hexagonal Zr-Al-Sn compound Zr6AlSn2 [No. 189], 119Sn Mössbauer spectrum by r²SCAN → Sn Mössbauer isomer shift with respect to CaSnO3 or SnO2 1.71 mm/s, Sn Mössbauer ΔEQ -0.96 mm/s, zz component of the Sn electric-field-gradient tensor in its principal axis system 11.6 ×10²¹ V/m², EFG asymmetry parameter η at the Sn site 0.00
SrMgSn(PO4)2 [P-1], 119Sn Mössbauer spectrum by r²SCAN → Sn Mössbauer isomer shift with respect to CaSnO3 or SnO2 3.14 mm/s, Sn Mössbauer ΔEQ 2.10 mm/s, zz component of the Sn electric-field-gradient tensor in its principal axis system -25.1 ×10²¹ V/m², EFG asymmetry parameter η at the Sn site 0.18
orthorhombic Y-Sn compound Y2Sn [No. 62], 119Sn Mössbauer spectrum by r²SCAN → Sn Mössbauer isomer shift with respect to CaSnO3 or SnO2 1.74 mm/s, Sn Mössbauer ΔEQ -0.92 mm/s, zz component of the Sn electric-field-gradient tensor in its principal axis system 10.6 ×10²¹ V/m², EFG asymmetry parameter η at the Sn site 0.53
V2AuSn [I4/mmm], 119Sn Mössbauer spectrum by r²SCAN → Sn Mössbauer isomer shift with respect to CaSnO3 or SnO2 1.51 mm/s, Sn Mössbauer ΔEQ 1.14 mm/s, zz component of the Sn electric-field-gradient tensor in its principal axis system -13.7 ×10²¹ V/m², EFG asymmetry parameter η at the Sn site 0.00